Simulation summary

1. monoclinic Hf2TiNi2Pd2P4 in Pm: DFT-r2SCAN average Bader volume per Hf atom 12.5 Å³, average Bader volume per Ti atom 10.1 Å³, average Bader volume per Ni atom 11.7 Å³, average Bader volume per Pd atom 17.0 Å³, average Bader volume per P atom 18.3 Å³
2. A-type lanthanum(III) oxide: HSE06+BSE (remark: doubtful) electron–hole binding energy of the lowest direct excitonic state 0.475 eV, refractive index at 589 nm including excitonic effects 2.201 [measured: refractive index = 1.89 (at 2000 nm)]
3. tetragonal Cs2MgH4 in I4/mmm: DFT-HSE06 frequency of the lowest Γ-point optical mode (negative values denote imaginary frequencies) 60.63 cm⁻¹
4. monoclinic bismuth tetroxide in C2/c, +3% biaxial strain in the (100) plane, other dimensions held: DFT-r2SCAN me* 0.85 m_0
5. hexagonal Ba3Fe2TeO9 in P63mc: r2SCAN+U atomic volume 13.8 Å3/atom
6. TiAg2 in P6/mmm: DFT-r2SCAN color coordinate L* 82, CIELAB a* (+ red, − green) -1, CIELAB yellow-blue coordinate b* 13, CIELAB chroma 13
7. monoclinic CuBSe2(110) surface in C2/m, a half layer of Cu termination above B: DFT-r2SCAN isotropic surface stress f (tensile positive) 0.5 N/m
8. orthorhombic Hf3Zr2In in Cmmm: DFT-r2SCAN electronic density of states at the Fermi level N(EF) 1.05 per eV per atom
9. cubic ScNbRh4 in F-43m: DFT-HSE06 frequency of the lowest Γ-point optical mode (negative values denote imaginary frequencies) -124.0 cm⁻¹
10. monoclinic VWSi2 in P21: DFT-r2SCAN ΔHf -0.33 eV atom⁻¹
11. monoclinic Al3InS6 in Cm, +2% biaxial strain in the (001) plane: SCAN+rVV10 atomic volume 25.7 Å3/atom
12. trigonal TaTi2SnSe8 in P3m1, Bi on the Ti site (Bi(Ti)) (site 2 of 2), 25% Bi: r2SCAN+D3(BJ) DOS near EF (about ±0.4 eV) 0.356 states/eV per atom
13. cubic ScNiRuGa in F-43m: DFT-r2SCAN Ga 4s orbital occupancy per atom 1.2, gallium 4s band centre (filled states only, Fermi level at zero) -7.44 eV, Ga 4p orbital occupancy per atom 2.4, gallium 4p band centre (filled states only, Fermi level at zero) -3.55 eV
14. Fm-3m Ag(111) on C2/c BeP2(110): r2SCAN+rVV10 with HSE06 band edges (remark: this method failed a lab check: a barrier's change between two metals on one substrate) n-type SBH 0.75 eV, p-type SBH 0.80 eV
15. CaSnO3/AgNbO3 interface on SrTiO3(001): a dielectric-dependent hybrid + spin-orbit coupling (remark: this method failed a lab check: barrier for electrons) CBO (second layer − the first layer) -1.36 eV
16. Ag2BeGeO4 in I-4: DFT-r2SCAN largest linear electro-optic coefficient 5.28 pm/V, maximum electro-optic figure of merit n³r 48.5 pm/V, maximum n³r/ε with ε along the applied field 4.16 pm/V
17. hexagonal aluminum monotelluride in P63/mmc, holes: r2SCAN + spin-orbit coupling (remark: The undoped crystal's own electrons and holes change the coefficient by 10 μV/K or more up to 10¹⁸ per cm³ at 900 K, and the second set's often at heavier doping and lower temperature too. Those values hang on the gap, and on giving electrons and holes the same relaxation time. r2SCAN usually makes a gap too narrow. HSE06 gives these bands a gap of 1.38 eV) 900 K Seebeck coefficient when doped to 1e+18 carriers per cubic centimeter 531 μV/K, 900 K Seebeck coefficient when doped to 1e+19 carriers per cubic centimeter 361 μV/K, 900 K Seebeck coefficient when doped to 1e+20 carriers per cubic centimeter 171 μV/K
18. film of Cu(110) (Fm-3m) on Te(10-10) (P3121): r2SCAN+rVV10 (remark: this method failed a lab check: work of separation) ideal work of separation 1.82 J m-2
19. orthorhombic lithium ferrophosphate in Pnma: r2SCAN+U rms displacement u_rms of P along [100] at T = 298 K 0.068 Å, rms displacement u_rms of P along [010] at T = 298 K 0.069 Å, root-mean-square displacement of phosphorus along the c axis at 298 K 0.064 Å, rms displacement u_rms of O along [100] at T = 298 K 0.090 Å, rms displacement u_rms of O along [010] at T = 298 K 0.089 Å, root-mean-square displacement of oxygen along the c axis at 298 K 0.081 Å
20. Gd2Co2Al in Immm: DFT-r2SCAN shear modulus 30.3 GPa, E-modulus 80.7 GPa, Poisson's ratio ν 0.33, ρ 7.94 g cm⁻³, bulk modulus under hydrostatic loading 78.0 GPa, universal anisotropy index (5G_V/GR + KV/KR − 6) 0.22
21. monoclinic La6O5N in C2/m: DFT-r2SCAN stiffness coefficient c46 17.8 GPa
22. monoclinic Gd2I5 in P21/m: r2SCAN+rVV10 ΔHf -1.56 eV atom⁻¹
23. BaAuSe3 in P21/m: DFT-HSE06 computed band gap 0.00 eV
24. rhombohedral InCr(BO3)2 in R-3: DFT-HSE06 max. abs. magnetic moment per Cr atom (within atomic spheres) 2.50 Bohr magnetons